Simulation summary

1. Zn₃Ni₂Ca (space group P6/mmm): DFT (r2SCAN) cell volume per atom 15.4 A^3/atom
2. chalcopyrite InAgSe₂ (space group I4̄2d), T = 300 K: r2SCAN+rVV10 ω at 50% κph accumulation 33 cm⁻¹, ω at 90% κph accumulation 94 cm⁻¹